Simulation summary

VP2O7 (Fdd2)
functional: r²SCAN+U and HSE06
second-order elastic constant C11: 144 GPa
second-order elastic constant C12: 42.3 GPa
second-order elastic constant C13: 7.9 GPa
second-order elastic constant C22: 159 GPa
second-order elastic constant C23: 21.6 GPa
second-order elastic constant C33: 59.3 GPa